First-principles data

As4Mn (space group P21/c) by r²SCAN+rVV10 -> volume 21.2 Å³ per atom
Na3Co2SbO6 (space group C2/m), double counting: following, kelvin: 1200 by PBEsol+DMFT at 1200 K -> magnetic-ion contribution to the states at the poorer edge of the DMFT gap (0 if there is no gap or a wide band sets it) 0.0 %